{"formula": "LiTiCoSn", "sg": "F-43m", "case": "on the lattice of LiTiRhSn", "xc": "optPBE-vdW", "Voigt–Reuss–Hill shear modulus [GPa]": 44.44, "Hill Young's modulus EH [GPa]": 111.5, "elastic constant C11 [GPa]": 129.1, "elastic constant C12 [GPa]": 49.29, "elastic constant C44 [GPa]": 47.76}
{"formula": "CsSrCO3F", "sg": "P-6m2", "xc": "SevenNet-l3i5 (machine-learned potential)", "Voigt–Reuss–Hill shear modulus [GPa]": 19.56, "Hill Young's modulus EH [GPa]": 50.96, "elastic constant C11 [GPa]": 73.05, "elastic constant C12 [GPa]": 31.14, "elastic constant C13 [GPa]": 25.96, "elastic constant C33 [GPa]": 74.65}
{"formula": "ZrPdSi", "sg": "F-43m", "xc": "PET-OMAD-S (machine-learned potential)", "Voigt–Reuss–Hill shear modulus [GPa]": 53.28, "Hill Young's modulus EH [GPa]": 141.7, "elastic constant C11 [GPa]": 193.9, "elastic constant C12 [GPa]": 111.2, "elastic constant C44 [GPa]": 63.09, "νH": 0.330}
{"formula": "NaTbO2", "sg": "R-3m", "xc": "MACE-MPA-0 (machine-learned potential)", "Voigt–Reuss–Hill shear modulus [GPa]": 51.94, "Hill Young's modulus EH [GPa]": 128.4, "elastic constant C11 [GPa]": 206.5, "elastic constant C12 [GPa]": 53.62, "elastic constant C13 [GPa]": 30.66, "elastic constant C33 [GPa]": 119.7}
{"formula": "La2FeMoCu2Al10", "sg": "C2", "xc": "SevenNet-l3i5 (machine-learned potential)", "Voigt–Reuss–Hill shear modulus [GPa]": 24.03, "Hill Young's modulus EH [GPa]": 66.11, "ω_max(Γ) of the simulation cell [cm-1]": 420.2, "mixing enthalpy with respect to Imm2 LaFeCuAl5 and Imm2 LaMoCuAl5 [meV per atom]": 4.253, "νH": 0.375, "longitudinal sound velocity vl (polycrystalline) [km s⁻¹]": 5.057}
{"formula": "NS2", "sg": "Im-3", "xc": "r²SCAN+D3(BJ)", "Voigt–Reuss–Hill shear modulus [GPa]": 7.48, "Hill Young's modulus EH [GPa]": 19.25, "elastic constant C11 [GPa]": 26.79, "elastic constant C12 [GPa]": 9.18, "elastic constant C44 [GPa]": 6.71}
{"formula": "Li2Ba2ZrS5", "sg": "C2/m", "xc": "PET-MAD-S 1.6 (machine-learned potential)", "Voigt–Reuss–Hill shear modulus [GPa]": 27.93, "Hill Young's modulus EH [GPa]": 69.53, "νH": 0.244, "longitudinal sound velocity vl (polycrystalline) [km s⁻¹]": 4.659, "polycrystalline transverse sound velocity [km s⁻¹]": 2.710, "θD from the mean sound velocity [K]": 312.2}
{"formula": "In6NP4As", "sg": "P3m1", "xc": "SevenNet-l3i5 (machine-learned potential)", "Voigt–Reuss–Hill shear modulus [GPa]": 30.60, "Hill Young's modulus EH [GPa]": 78.76, "elastic constant C11 [GPa]": 103.0, "elastic constant C12 [GPa]": 41.80, "elastic constant C13 [GPa]": 36.90, "elastic constant C33 [GPa]": 117.2}
{"formula": "PdCo6", "sg": "C2/m", "xc": "PET-OMat-S (machine-learned potential)", "Voigt–Reuss–Hill shear modulus [GPa]": 84.06, "Hill Young's modulus EH [GPa]": 216.6, "νH": 0.288, "longitudinal sound velocity vl (polycrystalline) [km s⁻¹]": 5.476, "polycrystalline transverse sound velocity [km s⁻¹]": 2.987, "θD from the mean sound velocity [K]": 438.4}
{"formula": "GaAl2P2As", "sg": "I-4m2", "xc": "GFN1-xTB (tight binding)", "Voigt–Reuss–Hill shear modulus [GPa]": 34.75, "Hill Young's modulus EH [GPa]": 89.10, "elastic constant C11 [GPa]": 122.0, "elastic constant C12 [GPa]": 29.92, "elastic constant C13 [GPa]": 52.77, "elastic constant C33 [GPa]": 98.78}
{"formula": "WTaCo8Al2", "sg": "P3m1", "xc": "EAM (force field)", "Voigt–Reuss–Hill shear modulus [GPa]": 55.21, "Hill Young's modulus EH [GPa]": 148.3, "elastic constant C11 [GPa]": 252.4, "elastic constant C12 [GPa]": 122.5, "elastic constant C13 [GPa]": 107.1, "elastic constant C33 [GPa]": 239.1}
{"formula": "Zn3SiGe2C3S3", "sg": "P31c", "xc": "PET-OMat-S (machine-learned potential)", "Voigt–Reuss–Hill shear modulus [GPa]": 71.48, "Hill Young's modulus EH [GPa]": 176.2, "ω_max(Γ) of the simulation cell [cm-1]": 669.0, "total energy with respect to the P31m configuration with 67% unlike-atom pairs [meV per atom]": 2.288, "νH": 0.233, "longitudinal sound velocity vl (polycrystalline) [km s⁻¹]": 6.688}
{"formula": "KYIn2I6", "sg": "R3", "xc": "SevenNet-l3i5 (machine-learned potential)", "Voigt–Reuss–Hill shear modulus [GPa]": 1.83, "Hill Young's modulus EH [GPa]": 4.85, "elastic constant C11 [GPa]": 7.93, "elastic constant C12 [GPa]": 4.56, "elastic constant C13 [GPa]": 3.64, "elastic constant C33 [GPa]": 4.46}
{"formula": "Ti6Ga2O", "sg": "Fm-3m", "xc": "MACE-MPA-0 (machine-learned potential)", "Voigt–Reuss–Hill shear modulus [GPa]": 46.28, "Hill Young's modulus EH [GPa]": 126.1, "elastic constant C11 [GPa]": 170.2, "elastic constant C12 [GPa]": 143.7, "elastic constant C44 [GPa]": 99.43, "νH": 0.362}
{"formula": "Fe4Co8InGa3", "sg": "Pm-3m", "xc": "PET-OMat-S (machine-learned potential)", "Voigt–Reuss–Hill shear modulus [GPa]": 77.59, "Hill Young's modulus EH [GPa]": 203.7, "ω_max(Γ) of the simulation cell [cm-1]": 291.4, "mixing enthalpy with respect to Fm-3m FeCo2Ga and Fm-3m FeCo2In [meV per atom]": 7.788, "νH": 0.312, "longitudinal sound velocity vl (polycrystalline) [km s⁻¹]": 5.707}
{"formula": "Fe5Ir6Ga", "sg": "C2/m", "xc": "PET-OMat-S (machine-learned potential)", "remark": "not the ground state", "Voigt–Reuss–Hill shear modulus [GPa]": 160.1, "Hill Young's modulus EH [GPa]": 412.6, "ω_max(Γ) of the simulation cell [cm-1]": 282.2, "νH": 0.289, "longitudinal sound velocity vl (polycrystalline) [km s⁻¹]": 5.753, "polycrystalline transverse sound velocity [km s⁻¹]": 3.134}